First-principles data

- monoclinic K₃NaFeCl₆ (space group C2/c): r2SCAN+U+rVV10 and HSE06 maximum polar-mode LO frequency ω_LO 266 cm-1
- K2YPuO6 (space group Fm-3m): r²SCAN conduction-band effective mass 13.00 m₀
- monoclinic Zn₂Ni₃O₈ (space group C2/m): r2SCAN+U + spin-orbit coupling (remark: The undoped crystal's own electrons and holes change the coefficient by 10 μV/K or more up to 10¹⁹ per cm³ at 900 K, and the second set's often at heavier doping and lower temperature too. Those values hang on the gap, and on giving electrons and holes the same relaxation time. HSE06 gives these bands a gap of 2.32 eV) thermoelectric power of the undoped crystal along its lowest-resistivity direction at 600 K 192 μV/K, thermoelectric power of the undoped crystal along its lowest-resistivity direction at 900 K 146 μV/K, Seebeck coefficient α without doping (second most conductive axis, T = 600 K) -640 μV/K, Seebeck coefficient α without doping (second most conductive axis, T = 900 K) -472 μV/K, Seebeck coefficient α without doping (third most conductive axis, T = 600 K) -591 μV/K, Seebeck coefficient α without doping (third most conductive axis, T = 900 K) -393 μV/K
- rhombohedral Mg₂GaSbO₆ (space group R3): r²SCAN energy above the ground-state hull 28 meV per atom, energy of cohesion 4.87 eV per atom, D_calc 5.38 g/cm3, ΔH_f (incl. SOC) -2.285 eV per atom
- tetragonal RhCu₈ (110) surface (space group I4/mmm), 21.5 Å thick film: PBEsol density of states N(E) averaged over approximately E_F ± 0.2 eV 0.474 states/eV per atom
- hexagonal SrNi₃Ge₂ (space group P6₃/mmc): r²SCAN B_0 100 GPa
- triclinic Na₄Li₃Ag₂Mg₃Te₈ (101̄) surface (space group P1): r²SCAN surface energy σ 0.30 J/m2
- cubic La₃Al (space group Pm3̄m): r²SCAN density of states N(E) averaged over approximately E_F ± 0.2 eV 1.230 states/eV per atom, direction-averaged ω_p 4.150 eV, ρ × λ (directional average) 11.04 10⁻¹⁶ Ω m²
- CaAg2O4 (space group I41/a), N on O's site: HSE06 double donor level (+/2+) below E_c 1.58 eV, donor level (0/+) above E_v 1.40 eV
- monoclinic La₂ScHfAs₄ (space group P2/m): r²SCAN shear modulus G 54.6 GPa, Young's modulus E 136 GPa, Poisson's ratio (μ) 0.24, D_calc 6.83 g/cm3, incompressibility K 88.7 GPa, A^U 0.77
- Ir(110) contact to GeS monolayer: r2SCAN+rVV10 with HSE06 band edges (remark: the sheet didn't stay whole; this method failed a lab check: a barrier's change between two contacts, against spectra) E_c − E_F at the interface 0.628 eV, E_F − E_v at the interface 1.771 eV
- tetragonal ScAu₂Sb (space group P4/mmm): r²SCAN shear modulus G 24.0 GPa, Young's modulus E 66.8 GPa, Poisson's ratio (μ) 0.39, D_calc 11.7 g/cm3, incompressibility K 103 GPa, A^U 0.47
- ZrNi6Sn (space group P4/mmm): r²SCAN unscreened Drude plasma frequency ħω_p 2.68 eV, minimum unscreened plasma energy over polarizations 2.60 eV, lowest plasmon energy 15.39 eV, quasi-static Q_LSPR (−ε_1/ε_2) at 633 nm 0.52, solar absorptance α_s (opaque) 38 %, daylight transmission at 10 nm thickness 22 %
- HfNb2Ga4 (space group Immm): HSE06 theoretical VBM–CBM gap 0.00 eV
- hexagonal LaPdSi (space group P6̄m2), under uniaxial strain of -2.4% in the [11̄00] direction: PBEsol lowest ω_opt(Γ) (< 0 if imaginary) 87.63 cm-1
- monoclinic Nd₃GaTe₂ (space group C2/m): HSE06 (remark: 4f moments left out) magnetic moment per atom 0.00 μB per atom
- triclinic C₁₀H₁₂O₃ (space group P1̄): r2SCAN+rVV10 density of states effective mass for electrons 2.7 m₀, conduction band effective density of states N_c at 300 K 1.1e+20 per cm³, splitting between the lowest and second-lowest conduction bands 0.32 eV, effective mass (holes) 7.2 m₀, density of states effective mass of holes 6.2 m₀, valence band effective density of states N_v at 300 K 3.9e+20 per cm³
- YScN2 (space group R-3m), at 300 K: r²SCAN force from third-order IFCs as % of that from second-order IFCs at classical thermal displacements 11, four-phonon share of heat-carrying phonon scattering in per cent 6, percentage contribution of tunneling to thermal conductivity 2
- rhombohedral LiGeTe₂ (space group R3̄m): r2SCAN+rVV10 shear modulus G 26 GPa, Young's modulus E 64 GPa
- K3Pr(PO4)2 (space group P21/m): r²SCAN n(O 2p) per atom summed over filled states 5.1, occupied O 2p band centre relative to the VBM -2.42 eV
- hexagonal SiS₂ (space group P6₃/mmc): HSE06+D3(BJ) theoretical VBM–CBM gap 0.46 eV
- orthorhombic Cs₂NaYSb₂ (space group Ibam): r2SCAN+rVV10 abs(C_Q) for Sb 131 MHz, highest Sb NQR frequency 38.9 MHz
- orthorhombic MgGe₂O₅ (space group Pnma): r²SCAN magnetic moment per atom 0.00 μB per atom
- monoclinic KFeAgF₆ (space group C2): r²SCAN maximum site-projected spin moment 4.069 μB